DFT results

r2SCAN+U run on triclinic Li8Mn2Pa2O11 (space group P1) finished: manganese 3d occupation number per atom = 5.2, VBM-referenced center of mass of the occupied Mn 3d partial DOS = -2.96 eV, protactinium 6d occupation number per atom = 1.8, VBM-referenced center of mass of the occupied Pa 6d partial DOS = -4.52 eV, protactinium 5f occupation number per atom = 1.6, VBM-referenced center of mass of the occupied Pa 5f partial DOS = -2.99 eV
r2SCAN meta-GGA run on tetragonal NbNi15Sn4 (space group P4/mmm) finished: tin 5p occupation number per atom = 3.0, tin 5p band centre (filled states only, Fermi level at zero) = -4.70 eV
r2SCAN meta-GGA run on hexagonal LaNbSn3 (space group P63/mmc) finished: tin 5s occupation number per atom = 1.3, tin 5s band centre (filled states only, Fermi level at zero) = -7.83 eV, tin 5p occupation number per atom = 2.6, tin 5p band centre (filled states only, Fermi level at zero) = -2.91 eV
r2SCAN meta-GGA run on rhombohedral Ca3ZnSc3S8 (space group R-3m) finished: zinc 3d occupation number per atom = 10, zinc 3d band centre (filled states only, Fermi level at zero) = -7.67 eV, scandium 3d occupation number per atom = 1.7, sulfur 3p occupation number per atom = 5.1, sulfur 3p band centre (filled states only, Fermi level at zero) = -4.21 eV
r2SCAN+U run on La2ZnVO6 (space group P21/c) finished: vanadium 3d occupation number per atom = 2.9, VBM-referenced center of mass of the occupied V 3d partial DOS = -3.53 eV, oxygen 2p occupation number per atom = 4.9, VBM-referenced center of mass of the occupied O 2p partial DOS = -3.42 eV
r2SCAN meta-GGA run on tetragonal ZrZn12 (space group I4/mmm) finished: zirconium 4d occupation number per atom = 3.9, zirconium 4d band centre (filled states only, Fermi level at zero) = -1.97 eV, zinc 3d occupation number per atom = 10, zinc 3d band centre (filled states only, Fermi level at zero) = -8.01 eV
r2SCAN+U run on trigonal MnInMoF6 (space group P-31c) finished: manganese 3d occupation number per atom = 5.1, VBM-referenced center of mass of the occupied Mn 3d partial DOS = -2.40 eV, indium 5s occupation number per atom = 1.9, VBM-referenced center of mass of the occupied In 5s partial DOS = -1.35 eV, indium 5p occupation number per atom = 0.3, VBM-referenced center of mass of the occupied In 5p partial DOS = -4.96 eV
r2SCAN meta-GGA run on Ba2Zn2P2O (space group C2/m) finished: barium 5p occupation number per atom = 5.9, VBM-referenced center of mass of the occupied Ba 5p partial DOS = -13.09 eV, zinc 3d occupation number per atom = 10, VBM-referenced center of mass of the occupied Zn 3d partial DOS = -6.80 eV, phosphorus 3p occupation number per atom = 4.8, VBM-referenced center of mass of the occupied P 3p partial DOS = -1.89 eV